Simulation summary

When RbNa8Ga3P6 (Pnma, #62) is calculated with r²SCAN, the cell volume V (72 atoms) is 1695 Å³.
When α-Li2O is calculated with GGA-PBE, the cell volume V is 99.20 Å³, the number of formula units Z is 4 and the volume per atom is 8.267 Å³.
When AuInS2 (P42/m) is calculated with r²SCAN, the cell volume V (Z = 2) is 238.7 Å³.
We ran r²SCAN on Ti3TaN2 (Cmcm, #63) and found that its cell volume V is 301.7 Å³ and its number of atoms in the cell is 24.
When NbB3 (C2/c, #15) is calculated with GGA-PBEsol, the cell volume V (32 atoms) is 273.0 Å³.
We ran GGA-PBEsol on Hf3Zr5Au8In4 (Amm2, #38) and found that its cell volume V is 788.5 Å³ and its number of formula units Z is 2.
We ran GGA-PBEsol on LaLuY2O6 (Cm) and found that its cell volume V is 275.1 Å³, its number of atoms in the cell is 20 and its volume per atom is 13.75 Å³.
We ran HSE on Cu2RhGeSe4 (I-42m, #121) and found that its cell volume V is 353.9 Å³ and its number of formula units Z is 2.